UCa2Tl3Se6 (C2/m) | r²SCAN+rVV10 | average on-site IFC (Tl) 26 N/m | average on-site IFC (Ca) 77 N/m | average on-site IFC (U) 230 N/m | average on-site IFC (Se) 78 N/m
Cs3NpO4(OH)2·3H2O (C2/c) | r2SCAN | average on-site IFC (Cs) 37 N/m | average on-site IFC (Np) 884 N/m | average on-site IFC (O) 322 N/m | average on-site IFC (H) 251 N/m